r²SCAN gives Ca5In [P4/mmm] a hull distance of 59 meV atom⁻¹, an E$_{coh}$ per atom of 2.34 eV/atom, a density of states at the Fermi level of 0.72 per eV per atom, a bare Sommerfeld coefficient of 10.14 mJ/(mol K²) and a theoretical density of 2.29 g/cc. r²SCAN predicts that YMg3Ag2 [C2/m] has a hull distance of 70 meV atom⁻¹, an E$_{coh}$ per atom of 2.65 eV/atom, a density of states at the Fermi level of 0.57 per eV per atom, a bare Sommerfeld coefficient of 7.98 mJ/(mol K²) and a theoretical density of 4.64 g/cc.